First-principles data

formula; space group; method; result
B2 YbZn; -; rVV10; "volume of the unit cell 45.79 Å³; number of formula units Z 1"
C6H10Br2N2Pt; P2_1/c, #14; PET-MAD-S 1.6+D3(BJ) (machine-learned potential); unit cell volume (84 atoms) 975.0 Å³